Compound & Symmetry & Case & Method & Remark & Result \\
\hline
fluorite-type SrCl₂ & - & (111) surface plane & r²SCAN & - & surface ionization energy 7.5 eV \\
AgFeZr₂F₁₁ (silver iron zirconium fluoride) & C2/m, monoclinic & - & HSE06 & - & calculated least direct gap 3.89 eV \\
CuMnOSe & P4/nmm, tetragonal & - & r²SCAN & - & bulk over shear modulus 2.78; longitudinal sound speed 3.81 km/s; transverse sound speed 1.88 km/s; mean sound speed 2.11 km/s; Debye temperature 243 K; minimum lattice thermal conductivity 0.63 W/(m K) \\
Ba-Mg-Ag-Ga compound BaMgAgGa₂ & Imm2, orthorhombic & - & r²SCAN & - & shear modulus 25.6 GPa; Young's modulus 65.3 GPa; Poisson ratio 0.27; density 5.63 g/cm³; hydrostatic bulk modulus 47.8 GPa; universal anisotropy index 0.50 \\
Mo-Ru-Co-Al compound MoRu₅CoAl₅ & I4̄m2, tetragonal & - & PET-OMat-S (machine-learned potential) & - & shear modulus (Hill average) 106.5 GPa; Young's modulus (Hill average) 273.4 GPa; elastic constant C11 352.7 GPa; elastic constant C12 140.0 GPa; elastic constant C13 136.7 GPa; elastic constant C33 356.8 GPa \\
Sr-Mg-Pd compound SrMg₂Pd₂ & I4/mmm, tetragonal & - & r²SCAN & - & mean Bader charge (Sr) 1.36 e; mean Bader charge (Mg) 1.36 e; mean Bader charge (Pd) -2.04 e \\
Sr-Ag-Sn compound Sr₄Ag₃Sn & Pmm2, orthorhombic & - & r²SCAN & - & shear modulus 14.9 GPa; Young's modulus 38.4 GPa; Poisson ratio 0.29; density 5.05 g/cm³; hydrostatic bulk modulus 30.3 GPa; universal anisotropy index 0.47 \\
monoclinic ZrO₂ & P2₁/c, monoclinic & complex of a Nb dopant on a Zr site and a Si dopant on a Zr site & HSE06 & some electrons of Nb_Zr–Si_Zr(-2) may be the host's own & binding energy (positive if they attract) (Nb_Zr(-1) + Si_Zr(-1) → Nb_Zr–Si_Zr(-2)) 0.01 eV \\
Ba₂ErCu₃O₆ (barium erbium copper oxide) & P4/mmm, tetragonal & - & r²SCAN & 4f levels left out & energy above hull 0.0 meV/atom; density 6.93 g/cm³; net moment without 4f moments 0.00 μB per formula unit \\
CuGaCOCl4 & P-1 & - & HSE06 & - & calculated least direct gap 5.13 eV \\
C14H11NO3S & P-1 & - & r2SCAN+rVV10 & - & electron density of states mass 8.8 m_e; effective density of conduction states at 300 K 6.5e+20 per cm³; distance to the next conduction band 0.01 eV; hole mass 14 m_e; hole density of states mass 11 m_e; effective density of valence states at 300 K 8.7e+20 per cm³ \\
Rb₂KNpF₈ (rubidium potassium neptunium fluoride) & I4̄m2, tetragonal & - & r2SCAN+U & - & other spins edge below the valence band top 1.02 eV; other spins edge above the conduction band bottom 1.30 eV \\
Nb-Cu compound NbCu & P2/m, monoclinic & - & SCAN+rVV10 & - & volume 15 Å³/atom \\
La-Au-Al-Sn compound La₂Au₃Al₄Sn & P4̄m2, tetragonal & - & r²SCAN & - & volume 21 Å³/atom \\
Ta₂Ni₃S₈ (tantalum nickel sulfide) & Pbam, orthorhombic & Tm dopant on a Ni site, at (0.15, 0.27, 0), Wyckoff 4g, synthesis conditions most conducive to this defect & r2SCAN with HSE06 band edges & further charges may be stable & formation energy with Fermi level at valence band top (charge +1) 1.48 eV; formation energy with Fermi level at valence band top (charge 0) 2.55 eV; formation energy with Fermi level at valence band top (charge -1) 3.90 eV \\
Hf-Mn-Au compound HfMnAu₆ & C2/m, monoclinic & - & PBEsol+DMFT & - & largest lasting moment of a d shell in the paramagnet 3.871 μB; largest instantaneous moment of a d shell 3.949 μB \\